* Mg₄Ag₃Au [Im3̄m, no. 229]: DFT-PBEsol unit cell volume 280.4 Å³, number of atoms in the cell 16
* Hf₂CuC [P6₃/mmc, no. 194]: SevenNet-l3i5 (machine-learned potential) unit cell volume (Z = 2) 126.5 Å³
* Ag₆Mg₃P₄S₁₆ [Pc, no. 7]: r2SCAN+rVV10 unit cell volume 1229 Å³, number of formula units Z 2
* AuCu3-type YSn₃: DFT-PBEsol unit cell volume 100.2 Å³, number of atoms in the cell 4
* LaAg₂Zn₂ [I4/mmm, no. 139]: DFT-r2SCAN unit cell volume 208.1 Å³, number of atoms in the cell 10
* CsAuSe3 [C2/c]: r2SCAN+rVV10 unit cell volume (20 atoms) 623.2 Å³
* Fe₇Ga [I4/mmm, no. 139]: DFT-r2SCAN unit cell volume 190.0 Å³, number of atoms in the cell 16, volume per atom 11.87 Å³
* CoMnP [P6̄2m, no. 189]: MACE-MPA-0 (machine-learned potential) unit cell volume (9 atoms) 100.9 Å³
* Sr2SSe [R-3m]: DFT-PBEsol unit cell volume (hexagonal axes, 12 atoms) 338.9 Å³
* Cs₂SiSe₄ [C2/m, no. 12]: r2SCAN+rVV10 unit cell volume (Z = 4) 977.2 Å³, volume per atom 34.90 Å³
* ZrGa7 [Fm-3m]: PET-MAD-S 1.6 (machine-learned potential) unit cell volume (Z = 4) 556.9 Å³
* Li3CuO2 [Pnnm]: r2SCANh unit cell volume 118.8 Å³, number of atoms in the cell 12, volume per atom 9.900 Å³
* YAgSe₂ [P2/m, no. 10]: DFT-r2SCAN unit cell volume 210.6 Å³, number of formula units Z 2
* LaMg₃Ag₂ [P6/mmm, no. 191]: DFT-r2SCAN unit cell volume 138.9 Å³, number of formula units Z 1
* Hf₂N₂Se [P6₃/mmc, no. 194]: DFT-HSE06 unit cell volume (10 atoms) 149.1 Å³
* cobalt digermanide (CoGe₂) [I4/mcm, no. 140]: DFT-HSE06 unit cell volume (12 atoms) 161.3 Å³